DFT-PBEsol predicts that Ga2Nb3Ti3 in Pmm2 has a unit cell volume of 129.8 Å³, a number of atoms in the cell of 8 and a volume per atom of 16.23 Å³.
DFT-PBEsol predicts that HfIn5Ir in P4/mmm has a unit cell volume (7 atoms) of 149.2 Å³ and a volume per atom of 21.32 Å³.